Simulation summary

Task: estimate the r2SCAN+U, with independent particles result for orthorhombic CuPt3O4 [Cmmm, no. 65].
Answer: film's extinction coefficient k at 365 nm 1.25 and film's refractive index n at 365 nm 2.80

Q: What does r2SCAN+rVV10 with the gap of HSE06, with independent particles give for zinc-blende indium(III) arsenide?
A: The film's extinction coefficient k at 365 nm is 1.44 and the film's refractive index n at 365 nm is 3.12.